formula; symmetry; theory; remark; result
CuAlSnSe4; I-4; r²SCAN; signs depend on the cell's orientation; "second-harmonic generation coefficient d14 79.6 pm/V; second-harmonic generation coefficient d31 22.9 pm/V"
InS; R3m; r²SCAN; signs depend on the cell's orientation; "second-harmonic generation coefficient d33 -96.7 pm/V; second-harmonic generation coefficient d31 -37.3 pm/V; second-harmonic generation coefficient d22 -16.8 pm/V"